| crystal | space group | system | functional | result |
|---|---|---|---|---|
| IrF3 (iridium trifluoride) | R-3c, no. 167 | (11-20) face, 7.4 Å film | HISS+SOC | calculated bandgap 3.2 eV |
| MgVO3 | Cmcm, no. 63 | - | r²SCAN+U | first moment of the normalized magnesium partial phonon density of states 344 cm-1; first moment of the normalized vanadium partial phonon density of states 382 cm-1; first moment of the normalized oxygen partial phonon density of states 450 cm-1 |
| SnO (stannous oxide) | I4/m, no. 87 | - | r²SCAN+rVV10 | tin electric field gradient (Vzz) -19.4 ×10²¹ V/m²; asymmetry parameter of the electric field gradient at Sn 0.29; oxygen electric field gradient (Vzz) -7.91 ×10²¹ V/m²; asymmetry parameter of the electric field gradient at O 0.19; absolute value of eQV_zz/h at the oxygen nucleus 4.90 MHz; highest NQR transition frequency for O 1.46 MHz |
| HfIrAl5 | P4/mmm | - | r2SCAN meta-GGA | E_f -0.6 eV per atom |
| Ca3Ni2Zn2P4 | P-3m1, no. 164 | - | r2SCAN meta-GGA | 3d-projected electron count per Ni site in the occupied bands 9.0; band center ε_3d − EF of occupied Ni states -1.58 eV; 3d-projected electron count per Zn site in the occupied bands 10; band center ε_3d − EF of occupied Zn states -7.33 eV; 3p-projected electron count per P site in the occupied bands 4.6; band center ε_3p − EF of occupied P states -3.01 eV |
| WIrB4 | P-6m2, no. 187 | - | r2SCAN meta-GGA | DOS(EF) (with SOC) 0.30 per eV per atom; E_coh (SOC) 6.69 eV per atom |
| La2RuAl | Cm, no. 8 | - | r2SCAN meta-GGA | absolute value of eQV_zz/h at the aluminum nucleus 12.0 MHz; highest NQR transition frequency for Al 3.26 MHz |
| GaP/AlAs0.375P0.625 on GaP(001) | - | - | HSE06 with spin–orbit coupling | Ec(AlAs0.375P0.625) - Ec(GaP) -0.585 eV; Ev(GaP) - Ev(AlAs0.375P0.625) 0.271 eV; calculated bandgap of GaP 2.218 eV; calculated bandgap of AlAs0.375P0.625 1.904 eV |